DFT results

We ran DFT (r2SCAN) on Ca5PdZn4 (space group P4/mmm) and found that its Drude plasma frequency is 5.17 eV, its RMS Fermi velocity is 6.82 ×10⁵ m/s, its ρλ is 13.6 ×10⁻¹⁶ Ω m², its smallest principal plasma frequency is 4.61 eV, its maximum plasma frequency is 5.43 eV and its ρ0λ along the best axis is 12.7 ×10⁻¹⁶ Ω m².

When VGa2FeO6 (space group C2/c, no. 15) is calculated with r²SCAN+U, the energy above hull (E_hull) is 43 meV/atom and the crystallographic density Dx is 5.18 g/cm3.

When the Cu2AgPS4 (0 1 0) surface (space group Pmn2_1, no. 31) is calculated with DFT (r2SCAN), the E_vac − E_VBM is 5.34 eV.

When Sn2CaAs2 (space group R-3m, no. 166) is calculated with r²SCAN+rVV10, the electric field gradient Vzz at As is -5.20 ×10²¹ V/m², the quadrupole asymmetry parameter for arsenic is 0.00, the magnitude of the As quadrupole coupling constant is 39.1 MHz and the highest nuclear quadrupole resonance frequency of arsenic is 19.5 MHz.

We ran r²SCAN shifted to the HSE06 gap with spin–orbit coupling on Pb3O3H2I2 (space group C2/m, no. 12) and found that its direct absorption onset at α = 1 μm⁻¹ is 3.12 eV, its calculated offset of the absorption onset above the band gap is 0.22 eV, its direct absorption onset at α = 10 μm⁻¹ is 3.36 eV, its α_dir(589 nm) is 0.00 per μm and its ideal solar cell efficiency for a 0.5 μm thick absorber with direct absorption only is 3.0 %.

When Ca2CuZn3 (space group Fmmm) is calculated with DFT (r2SCAN), the bare Drude plasma energy is 6.01 eV, the minimum unscreened plasma energy over polarizations is 5.82 eV, the lowest bulk plasmon energy is 11.12 eV, the plasmonic quality factor −ε1/ε2 at 633 nm is 2.2, the absorptance averaged over the solar spectrum in the opaque limit is 22 % and the daylight transmittance of a 10 nm film is 48 %.

We ran DFT (r2SCAN) on CuIr3Ca2Ge4 (space group P-4m2, no. 115) and found that its Ca 3d projected DOS at the Fermi level (states/eV per Ca atom) is 0.42, its Ir 5d projected DOS at the Fermi level (states/eV per Ir atom) is 0.59, its Cu 3d projected DOS at the Fermi level (states/eV per Cu atom) is 0.13, its Ge 4s projected DOS at the Fermi level (states/eV per Ge atom) is 0.049 and its Ge 4p projected DOS at the Fermi level (states/eV per Ge atom) is 0.43.

We ran DFT (r2SCAN) on InAu2PtBa8 (space group P2/m, no. 10) and found that its total spin moment M_spin with spin–orbit coupling (SOC) is 0.22 μB per formula unit.

When Y8GeTe4Se3 (space group R-3m) is calculated with hybrid DFT (HSE06), the calculated band gap with SOC is 0.00 eV.

We ran DFT (r2SCAN) on CuSr2F8 (space group P-1, no. 2) and found that its second-order elastic constant C44 is 24.4 GPa, its second-order elastic constant C55 is 28.6 GPa, its second-order elastic constant C66 is 21.2 GPa, its second-order elastic constant C14 is -1.9 GPa, its second-order elastic constant C15 is -5.5 GPa and its second-order elastic constant C16 is -9.4 GPa.

When melt-quenched amorphous Al24.3Zr9.4Mg5.5O60.8 is calculated with r²SCAN+rVV10 (remark: a learned potential made the glass; this method failed its lab check; its conductivities tend to be low), the Allen-Feldman thermal conductivity at 600 K is 1.49 W/(m·K).

When LiY3Mg2 (space group P4/mmm, no. 123) is calculated with optB86b-vdW (remark: doubtful: it includes the strain energy of another functional's geometry), the formation energy per atom is -0.02 eV/atom.

We ran hybrid DFT (HSE06) on AuSrP (space group P-6m2, no. 187) and found that its calculated energy band gap is 0.00 eV.

We ran r²SCAN shifted to the HSE06 gap on Li6Be3B4O12 (space group P-1, no. 2) and found that its direct absorption onset at α = 1 μm⁻¹ is 8.14 eV, its calculated offset of the absorption onset above the band gap is 0.67 eV, its direct absorption onset at α = 10 μm⁻¹ is 8.93 eV, its α_dir(589 nm) is 0.00 per μm and its ideal solar cell efficiency for a 0.5 μm thick absorber with direct absorption only is 0.0 %.

When TaMo3Se7Te (space group P3m1) (at 1.5 GPa) is calculated with optB88-vdW, the V/N is 21.7 Å3/atom.

When Mn5Si3-type Ti5Si3 is calculated with DFT (r2SCAN), the mean αL (100 K) is 3.3 ppm/K, the mean αL (200 K) is 6.5 ppm/K, the mean αL (300 K) is 7.7 ppm/K, the mean αL (400 K) is 8.2 ppm/K, the mean αL (500 K) is 8.5 ppm/K and the mean αL (700 K) is 8.8 ppm/K. When it is measured, the linear thermal expansion coefficient is 11 10⁻⁶/K (D8_8, Mn5Si3 type).

We ran r²SCAN+U+rVV10 on C4H14N2O10S2V (space group P-1, no. 2) and found that its θCW is -2.2 K.

When Mn2Ca11N10 (space group Cm, no. 8) is calculated with DFT (r2SCAN) (remark: Some of its fitted couplings may be false, so none of these values can be relied on), the θCW is 5.4 K.

When Ir2Ni3Sr (space group Cmcm, no. 63) is calculated with DFT (r2SCAN), the density of states at the Fermi level with spin-orbit coupling is 0.90 per eV per atom.

We ran r²SCAN+rVV10 on GaCl2 (space group Pnna) and found that its dNN(Ga–Cl) is 2.19 Å.

When Ba4O3 (space group R-3m, no. 166) is calculated with r²SCAN+rVV10, the Drude plasma frequency is 2.39 eV, the RMS Fermi velocity is 3.72 ×10⁵ m/s, the ρλ is 33.6 ×10⁻¹⁶ Ω m², the smallest principal plasma frequency is 1.59 eV, the maximum plasma frequency is 2.70 eV and the ρ0λ along the best axis is 27.1 ×10⁻¹⁶ Ω m².

We ran PBEsol+DMFT on Co2Fe4Ti7 (space group C2/m, no. 12) (pressurized to 12 GPa) and found that its largest screened d-shell local moment in the paramagnetic phase is 0.310 μ_B, its maximum instantaneous local moment of a d shell is 1.755 μ_B and its mass enhancement m*/m is 1.320.

We ran DFT (PBEsol) on CuRhMg4 (space group I422, no. 97) and found that its N(E) within ~0.2 eV of EF is 0.241 states/eV per atom, its arithmetic mean of the Voigt and Reuss shear moduli is 35.47 GPa, its E_VRH is 90.47 GPa, its elastic tensor component C11 is 98.69 GPa, its elastic tensor component C12 is 62.09 GPa and its elastic tensor component C13 is 39.72 GPa.

We ran r²SCAN+rVV10 on C20H30N8O8 (space group P-1, no. 2) and found that its shear elastic modulus is 4.9 GPa, its E is 12.9 GPa, its Poisson coefficient is 0.32, its crystallographic density Dx is 1.44 g/cm3, its bulk modulus under hydrostatic loading is 10.5 GPa and its universal elastic anisotropy (AU) is 3.6.